compound	space group	system	method	remark	result	expt.
Ag₃Mg₄	I4/mmm	-	DFT (r2SCAN)	-	mean atomic volume 18.6 Å3/atom	-
KAg3O2	Ibam	-	DFT (r2SCAN)	-	ΔHf -0.51 eV atom⁻¹	-
cubic CdS(110) on a BaSnO₃(110) substrate	-	-	r2SCAN+rVV10	-	interface separation energy 1.32 J m-2; d_min (film–substrate) 2.48 Å; interface dipole potential step ΔV 0.39 eV	-
Cu₄Dy₃Si₄	Immm	-	DFT (r2SCAN)	-	interband ε2 averaged over 800–2500 nm 19	-
ordered inverse spinel SnZn₂O₄	P4₁22	neutral missing O atom	DFT (r2SCAN)	-	vacancy-induced Δμ_tot 0.00 μ_B	-
Ir₂CrTi₃	Cmmm	-	DFT (r2SCAN)	-	shear modulus of elasticity 112 GPa; Young's modulus of elasticity 289 GPa; Poisson's coefficient ν 0.29; crystal density 11.2 g/cm3; bulk modulus B 228 GPa; universal elastic anisotropy index 0.11	-
SrRh2Ir	R-3m	-	DFT (r2SCAN)	-	magnetic moment on the rhodium atom 0.05 μ_B	-
CoNi2IrAl4	R-3m	-	DFT (r2SCAN)	-	bandwidth of hyperbolic dispersion 0.00 eV; interband ε2 averaged over 800–2500 nm 30	-
Y2InGe	P21/m	-	DFT (r2SCAN)	-	mean atomic volume 25.5 Å3/atom	-
Zr₅N₅O₂	C2/m	neutral missing O atom, simulation box of 36 atoms	DFT (PBEsol)	-	density of states within about 0.4 eV of the Fermi energy 0.185 states/eV per atom	-
V2Pd2N	R-3m	-	DFT (r2SCAN)	-	shear modulus of elasticity 79 GPa; Young's modulus of elasticity 207 GPa	-
Ga₃ZnIr₄La₂	P4̄m2	-	DFT (r2SCAN)	-	EFG tensor eigenvalue Vzz for La -0.67 ×10²¹ V/m²; La quadrupolar coupling constant CQ (absolute value) 3.36 MHz; highest La NQR frequency 0.669 MHz; EFG tensor eigenvalue Vzz for Zn 0.42 ×10²¹ V/m²; quadrupole asymmetry parameter for zinc 0.00	-
ordered Ta₂Si₀.₂₅Ge₀.₇₅	P422	-	hybrid DFT (HSE06)	-	minimum optical phonon frequency ω_min at the Γ point (imaginary modes negative) 80.77 cm⁻¹	-
CuAg₃Li₃F₈	C2/m	-	r2SCAN+U	-	magnetic moment on the copper atom 0.80 μ_B	-
Mn₈CrVHf₆	I4/mmm	lattice fixed to that of Ti₆VCrMn₈	DFT (PBEsol)	doubtful	total magnetic moment per atom 0.03 μB per atom	-
stannite Cu2ZnGeS4	I-42m	Ru substituting for Cu, 1 in 8	hybrid DFT (HSE06)	-	calculated max. energy gap near EF 1.092 eV; calculated energy separation between the highest filled and lowest empty states 1.092 eV; total magnetization of the cell 3 μ_B; highest spin moment of any atom 1.892 μ_B	undoped Cu2ZnGeS4 (stannite, I-42m): band gap 2.25 eV (300 K, direct)
Sn₂ZnY	P4/nmm	-	DFT (r2SCAN)	-	Y 4d contribution to N(EF) in states per eV per Y atom 0.62; Zn 3d contribution to N(EF) in states per eV per Zn atom 0.010; Sn 5s contribution to N(EF) in states per eV per Sn atom 0.040; Sn 5p contribution to N(EF) in states per eV per Sn atom 0.35	-
Cr₃Pb₂As₂O₂	I4̄m2	-2% (001) biaxial strain	TM	-	total magnetic moment per atom 0.39 μB per atom	-
SrPtP₂O₈	C2/m	-	DFT (r2SCAN)	-	C44 53.8 GPa; C55 44.3 GPa; C66 40.6 GPa; C15 -13.2 GPa; C25 -21.1 GPa; C35 -20.3 GPa	-
Ra2YMoO6	Fm-3m	-1.5% biaxial strain in the (001) plane	DFT (r2SCAN)	-	minimum optical phonon frequency ω_min at the Γ point (imaginary modes negative) 89.78 cm⁻¹	-
Cr₃Si₄	I4/mmm	-	DFT (PBEsol)	-	incompressibility 219 GPa	-
TiCrAlO₆	P4₂nm	-	r2SCAN+U	has imaginary modes	phonon ω_min (imaginary modes negative) -122 cm⁻¹	-
AlEr₃C	Pm3̄m	-	r2SCAN + SOC	The undoped crystal's own electrons and holes change the coefficient by 10 μV/K or more up to 10²⁰ per cm³ at 300 K, up to 10²¹ at 600 K and up to 10²¹ at 900 K, and the second set's often at heavier doping and lower temperature too. Those values, of which some even have their sign reversed, hang on the overlap, and on giving electrons and holes the same relaxation time. r2SCAN can close a real gap. In the DFT code and without spin-orbit coupling, HSE06 gives these bands no gap	ratio of electrical conductivity to relaxation time at 300 K without doping 16 ×10¹⁸ per Ω m s; ratio of electrical conductivity to relaxation time at 600 K without doping 20 ×10¹⁸ per Ω m s; ratio of electrical conductivity to relaxation time at 900 K without doping 26 ×10¹⁸ per Ω m s	-
Ir₂La₆O	P2₁/c	-	DFT (r2SCAN)	-	C11 77.8 GPa; C12 42.6 GPa; C13 37.3 GPa; C22 93.5 GPa; C23 38.6 GPa; C33 75.3 GPa	-